Formula	Space group	System	Method	Result
Ge₃Se₂S	C2/m	holes	HSE06+SOC	Seebeck coefficient at 900 K and a carrier concentration of 1e+18 cm⁻³ 95 μV K⁻¹; Seebeck coefficient at 900 K and a carrier concentration of 1e+19 cm⁻³ 174 μV K⁻¹; Seebeck coefficient at 900 K and a carrier concentration of 1e+20 cm⁻³ 124 μV K⁻¹
YZr₄O₉	P1	(110) slab	r²SCAN	surface energy σ 1.16 J/m²